At the r2SCAN+rVV10 level, C8H16Br2CuN8O2 in P21/c shows an energy above the convex hull of 323 meV per atom, an energy of cohesion of 4.18 eV per atom and a theoretical density of 2.09 g/cm^3.
According to r2SCAN+U, Mn2NiLi5O8 in C2/m has an energy above the convex hull of 34 meV per atom and a theoretical density of 4.17 g/cm^3.
At the r2SCAN+U level, Co3CuLiO8 in C2/m (remark: One compound that might be among its lowest competing phases, Cu5Co19O32 (structure by analogy, space group R3m, with 56 atoms in its primitive cell), went uncalculated, so the energy above the hull may be too low) shows an energy above the convex hull of 137 meV per atom.
According to r2SCAN+rVV10, Al2Na2TeS3 in C2 has an energy above the convex hull of 17 meV per atom, an energy of cohesion of 3.94 eV per atom, a theoretical density of 2.75 g/cm^3 and a formation energy with SOC of -1.248 eV per atom.